First-principles data

tetragonal TaTiIr₂Rh₂Zn₂ (space group P-4m2), 1 + 1 superlattice by AM05 (remark: doubtful: it includes the strain energy of another functional's geometry) => formation energy -0.6 eV/atom
C16H12 (space group P21/c) by r2SCAN+rVV10 => elastic constant (C11) 36.5 GPa, elastic constant (C12) 6.1 GPa, elastic constant (C13) 7.9 GPa, elastic constant (C22) 13.7 GPa, elastic constant (C23) 10.7 GPa, elastic constant (C33) 14.3 GPa
orthorhombic InTe₃ (space group Cmcm) by r2SCAN+rVV10 => formation energy -0.2 eV/atom
orthorhombic Cs₂CdSeS (space group Ima2) by r2SCAN+D3(BJ)-ATM => volume 36 Å³/atom
Sc2TaWC4 (space group P2/m) by r2SCAN => interband ε2 (3 eV) 10, interband ε2 (5 eV) 11
cubic Ni₂FeO₄ (space group Fd-3m) by r2SCAN+U => site moments (Ni) -1.40 μB, site moments (Fe) 3.74 μB, site moments (O) 0.16 μB
Ag2ZnI4 (space group Pmn21), (110) surface, ending in I over AgI by r2SCAN+rVV10 => tensile surface stress averaged over directions 0.1 N/m
tetragonal Ni₆AlAs (space group P4/mmm) by r2SCAN => states at the Fermi level per eV per atom of its element (Ni 3d) 0.72, states at the Fermi level per eV per atom of its element (Al 3p) 0.050, states at the Fermi level per eV per atom of its element (As 4s) 0.002, states at the Fermi level per eV per atom of its element (As 4p) 0.13
orthorhombic Zr₃NiIr₂Zn₂In (space group Amm2) by r2SCAN => mean interband ε2 from 800 to 2500 nm 42
hexagonal La₅NiPb₃ (space group P6₃/mcm) by r2SCAN => electrons per atom (filled shells, Pb 6s) 1.5, band centre from the Fermi level (filled shells, Pb 6s) -8.34 eV, electrons per atom (filled shells, Pb 6p) 3.0, band centre from the Fermi level (filled shells, Pb 6p) -1.52 eV
monoclinic manganese tetraphosphide (space group Cc), holes by r2SCAN + SOC (remark: The undoped crystal's own electrons and holes change the coefficient by 10 μV/K or more up to 10¹⁸ per cm³ at 600 K and up to 10¹⁹ at 900 K, and the second set's often at heavier doping and lower temperature too. Those values hang on the gap, and on giving electrons and holes the same relaxation time. r2SCAN usually makes a gap too narrow. HSE06 gives these bands a gap of 1.70 eV) => highest power factor over relaxation time (300 K) 5.7 ×10¹⁰ W/(m K² s), highest power factor over relaxation time (600 K) 18 ×10¹⁰ W/(m K² s), highest power factor over relaxation time (900 K) 33 ×10¹⁰ W/(m K² s)
tetragonal CrIr₄ (space group I4/m) by PBEsol => bulk modulus 368 GPa